When sulvanite-type Cu3TaTe4 (element: Te) is calculated with PBEsol, harmonic, the top-to-bottom frequency ratio of the lowest-lying gap in the PBEsol phonon spectrum (1 when there is no gap) is 1.14, the zero-point vibrational energy calculated with PBEsol is 24.6 meV per atom, the phonon entropy at 298 K calculated with the PBEsol functional is 319.2 J/(mol K), the Te-projected mean phonon frequency from PBEsol is 122 cm-1, the tellurium mean force constant ⟨F⟩ calculated with PBEsol is 138 N/m and the 1D u_rms (Te, 0 K, PBEsol) is 0.0388 Å. We ran PBEsol, harmonic on BaCaBi3 [Pnna, orthorhombic] and found that its top-to-bottom frequency ratio of the lowest-lying gap in the PBEsol phonon spectrum (1 when there is no gap) is 1.22, its zero-point vibrational energy calculated with PBEsol is 14.6 meV per atom and its phonon entropy at 298 K calculated with the PBEsol functional is 262.5 J/(mol K). When Fr2CsH3 [P-3m1, trigonal] (element: H) is calculated with PBEsol, harmonic, the top-to-bottom frequency ratio of the lowest-lying gap in the PBEsol phonon spectrum (1 when there is no gap) is 4.03, the zero-point vibrational energy calculated with PBEsol is 47.0 meV per atom, the phonon entropy at 298 K calculated with the PBEsol functional is 225.0 J/(mol K), the H-projected mean phonon frequency from PBEsol is 458 cm-1 and the hydrogen mean force constant ⟨F⟩ calculated with PBEsol is 13 N/m. When Co4Be2Ge3 [R-3m] is calculated with PBEsol, harmonic, the top-to-bottom frequency ratio of the lowest-lying gap in the PBEsol phonon spectrum (1 when there is no gap) is 1.29, the zero-point vibrational energy calculated with PBEsol is 46.7 meV per atom and the phonon entropy at 298 K calculated with the PBEsol functional is 216.9 J/(mol K).